First-principles data

r²SCAN run on Ir1 Mg3 Sr1 (Pm3̄m, cubic) finished: mean atoms-in-molecules (AIM) charge on Sr = 1.30 e, mean atoms-in-molecules (AIM) charge on Mg = 1.25 e, mean atoms-in-molecules (AIM) charge on Ir = -5.06 e
r²SCAN run on CaBe2Ge2-type SmNi₂As₂ finished: mean atoms-in-molecules (AIM) charge on Sm = 1.62 e, mean atoms-in-molecules (AIM) charge on Ni = -0.18 e, mean atoms-in-molecules (AIM) charge on As = -0.64 e
r²SCAN+U run on Ba4 Ni1 O6 (R3̄c, rhombohedral) finished: mean atoms-in-molecules (AIM) charge on Ba = 1.52 e, mean atoms-in-molecules (AIM) charge on Ni = 1.43 e, mean atoms-in-molecules (AIM) charge on O = -1.25 e
r²SCAN+rVV10 run on C₁₂H₁₂CdCl₂N₂ (C2/c, monoclinic) finished: mean atoms-in-molecules (AIM) charge on N = -1.33 e, mean atoms-in-molecules (AIM) charge on H = 0.06 e, mean atoms-in-molecules (AIM) charge on Cd = 1.23 e, mean atoms-in-molecules (AIM) charge on C = 0.17 e, mean atoms-in-molecules (AIM) charge on Cl = -0.69 e
r²SCAN run on Ni8 Zn1 (I4/mmm, tetragonal) finished: mean atoms-in-molecules (AIM) charge on Ni = -0.04 e, mean atoms-in-molecules (AIM) charge on Zn = 0.32 e
r²SCAN run on Ca6 Ge2 O1 (P2₁/c, monoclinic) finished: mean atoms-in-molecules (AIM) charge on Ca = 1.29 e, mean atoms-in-molecules (AIM) charge on Ge = -2.59 e, mean atoms-in-molecules (AIM) charge on O = -1.57 e
r²SCAN run on Cr1 In2 Zr6 (P6̄2m, hexagonal) finished: mean atoms-in-molecules (AIM) charge on Zr = 0.81 e, mean atoms-in-molecules (AIM) charge on Cr = -1.73 e, mean atoms-in-molecules (AIM) charge on In = -1.57 e
r²SCAN+rVV10 run on stannite Cu₂ZnSiTe₄ finished: mean atoms-in-molecules (AIM) charge on Cu = 0.19 e, mean atoms-in-molecules (AIM) charge on Zn = 0.58 e, mean atoms-in-molecules (AIM) charge on Si = 0.79 e, mean atoms-in-molecules (AIM) charge on Te = -0.44 e
r²SCAN run on Ga1 Ge1 Zr4 (I422, tetragonal) finished: mean atoms-in-molecules (AIM) charge on Zr = 0.79 e, mean atoms-in-molecules (AIM) charge on Ga = -1.45 e, mean atoms-in-molecules (AIM) charge on Ge = -1.70 e
r²SCAN run on Cu1 Ga2 Sc2 (P4/mbm, tetragonal) finished: mean atoms-in-molecules (AIM) charge on Sc = 1.48 e, mean atoms-in-molecules (AIM) charge on Cu = -0.74 e, mean atoms-in-molecules (AIM) charge on Ga = -1.10 e
r²SCAN+rVV10 run on InPS4 (P-1) finished: mean atoms-in-molecules (AIM) charge on In = 1.46 e, mean atoms-in-molecules (AIM) charge on P = 1.50 e, mean atoms-in-molecules (AIM) charge on S = -0.74 e
r²SCAN+rVV10 run on As4 Ca3 Ge1 (Pnma, orthorhombic) finished: mean atoms-in-molecules (AIM) charge on Ca = 1.44 e, mean atoms-in-molecules (AIM) charge on Ge = 0.36 e, mean atoms-in-molecules (AIM) charge on As = -1.17 e